W2RuCo3 in R-3m
functional: r²SCAN
remark: doubtful: two programs disagree under PBEsol; another spin order may be lower
net moment: 5.20 μB/formula unit

lithium aluminum sulfate (LiAl(SO₄)₂) in P-4
functional: r²SCAN
net moment: 0.00 μB per formula unit

Ir₂₇Os₈Ta₅ in P-6m2
functional: r²SCAN
magnetic moment: 0.00 μB per formula unit

double perovskite MoCrSr₂O₆ in Fm-3m
functional: LDA+U
remark: doubtful
net moment per formula unit: 2.0 μB

MgZnNF in R-3m
functional: r²SCAN
magnetic moment: 0.00 μB per formula unit

Mn₂Ti₄N in Fd-3m
functional: r²SCAN
magnetic moment: 2.63 μB/formula unit

NiTa₂O₄Se₂ in Amm2
functional: r2SCAN+rVV10
net magnetic moment: 0.00 μB/formula unit

SnAlCoMn in F-43m
functional: GGA-PBEsol
remark: another spin order may be lower
total magnetic moment: 4.30 μB per formula unit

V₅AlO₁₀ in P-1
functional: r2SCAN+U
net magnetic moment: 8.0 μB per formula unit

Na3AgSn2(OH)2F10 in P1
functional: r²SCAN
net moment: 0.00 μB/formula unit

Sc2NiPd in Fm-3m
functional: r²SCAN
total magnetic moment per formula unit: 0.00 μB

Au₁₀MoRe in Imm2
functional: HSE
remark: another spin order may be lower
net magnetic moment per formula unit: 5.88 μB

CeOSe in P4/nmm
functional: r²SCAN
net moment: 0.00 μB/formula unit

FeRbSe₂ in C2/c
functional: HSE12s
net magnetic moment per formula unit: 0.00 μB

Tl₃BH₄Br₂ in P3m1
functional: r²SCAN
magnetic moment: 0.00 μB/formula unit

Mn₂PtPd in F-43m
functional: AM05
remark: not the ground state
total magnetic moment per formula unit: 7.84 μB

Zr2VIr3Si3 in Amm2
functional: GGA-PBE
remark: another spin order may be lower
total magnetic moment: 1.44 μB per formula unit

RuTa₄C₃ in P-6m2
functional: r²SCAN
net magnetic moment: 0.00 μB/formula unit

TaMgO₃ in I-4m2
functional: r²SCAN
magnetic moment: 0.00 μB/formula unit

C₇H₇CuNO₆ in C2/c
functional: r2SCAN+rVV10
net moment: 1.00 μB/formula unit

YB₂C₂ in Pbam
functional: r²SCAN
magnetic moment: 0.00 μB/formula unit

Ru₃Tc in P6₃/mmc
functional: r²SCAN
total spin moment: 0.00 μB per formula unit

Pt₇YSb₂ in I4/mmm
functional: r²SCAN
net moment per formula unit: 0.00 μB

CrNb₄N₅ in C2/m
functional: HSE
remark: another spin order may be lower
total spin moment per formula unit: 2.30 μB

Ca₉P in P-3m1
functional: r²SCAN
net moment per formula unit: 1.11 μB

HfVS4 in P-4m2
functional: RPBE
remark: another spin order may be lower
net moment: 1.02 μB/formula unit

CoNi2PdAl4 in R-3m
functional: r²SCAN
total spin moment per formula unit: 0.00 μB

thallous fluoride (TlF) in Cmcm
functional: rev-vdW-DF2
net magnetic moment: 0.00 μB per formula unit

Tl₂CsSbTe₄ in I-42m
functional: r2SCAN+rVV10
magnetic moment: 0.00 μB/formula unit

ZrMgAs₂Se₆ in Pm
functional: r2SCAN+rVV10
net magnetic moment: 0.00 μB/formula unit

Cd₂Cu₃CsS₄ in I-4m2
functional: HSE
magnetic moment: 0.00 μB/formula unit

zirconium(IV) sulfide (ZrS₂) in P4₂/nmc
functional: optB86b-vdW
total magnetic moment per formula unit: 0.00 μB